Computed values

When crystalline W$_{3}$VN$_{4}$/a-Al$_{2}$O$_{3}$, with 7 O/nm² at the interface is calculated with DFT-r2SCAN (remark: a learned potential made the glass; this method failed its lab check), the EWF is 5.699 eV. We ran DFT-r2SCAN on K$_{3}$Na$_{2}$IrO$_{6}$ in C2/m, #12 and found that its ħω_p is 0.92 eV, its rms band velocity at the Fermi level is 0.91 ×10⁵ m/s, its figure of merit ρ$_{0λ}$ is 55.8 ×10⁻¹⁶ Ω m², its ω$_{p}$,min is 0.85 eV, its ħω_p (max) is 1.01 eV and its product of bulk resistivity and mean free path (ρ$_{0λ}$) along the optimal axis is 47.4 ×10⁻¹⁶ Ω m². We ran r²SCAN + spin-orbit coupling on electrons in Zn2Ge2AsP3 in C2 and found that its thermoelectric power at 600 K and a carrier density of 1e+18 cm⁻³ is -640 uV/K, its thermoelectric power at 600 K and a carrier density of 1e+19 cm⁻³ is -443 uV/K, its thermoelectric power at 600 K and a carrier density of 1e+20 cm⁻³ is -253 uV/K and its thermoelectric power at 600 K and a carrier density of 1e+21 cm⁻³ is -106 uV/K. We ran DFT-r2SCAN on ZnZr$_{2}$F$_{11}$ in C2/c, #15 and found that its abs(C$_{Q}$) for Zr is 39.1 MHz and its highest ν$_{NQR}$(Zr) is 11.5 MHz. We ran DFT-r2SCAN on the (110) surface plane of Cs$_{8}$AlO$_{4}$ in Ibam, #72 and found that its vacuum work function is 2.0 eV. We ran DFT-r2SCAN on Mn$_{2}$Al$_{5}$ in P6$_{3}$/mmc, #194 and found that its Mn-3d N(E$_{F}$) per eV per Mn atom is 0.48 and its Al-3p N(E$_{F}$) per eV per Al atom is 0.15. We ran DFT (LDA) on silicon-site aluminum (site 1 of 3) in PtNi$_{2}$Si$_{3}$ in R3m, #160 (1/12 substitution) and found that its mean density of states in a window of roughly ±0.4 eV centred on E$_{F}$ is 0.402 states/eV per atom. When A15 Ti$_{3}$Au is calculated with AM05 (remark: doubtful: it includes the strain energy of another functional's geometry), the E$_{form}$ is -0.4 eV per atom.